Calculated properties

Compound & Symmetry & Case & Method & Volume [Å³/atom] \\
\hline
rhombohedral CaCd7Al8As8S8 & No. 160 & - & r2SCAN+rVV10 & 22.8 \\
monoclinic NaCuS4O14 & No. 14 & - & DFT (r2SCAN) & 13.9 \\
monoclinic MgBeCd4Se2Te4 & No. 5 & +2% uniaxial strain along [010] & DFT (r2SCAN) & 30.4 \\
orthorhombic CoCu5 & No. 65 & - & r2SCAN+rVV10 & 11.4 \\
Al4ZnGa & P4/mmm & - & HSE12+SOC & 16.2 \\
monoclinic Zr5N6 & No. 12 & - & DFT (r2SCAN) & 12.9 \\
LaZnGeBr & R-3m & - & r2SCAN+rVV10 & 26.6 \\
rhombohedral ZnAl10O16 & No. 160 & - & DFT (r2SCAN) & 9.3 \\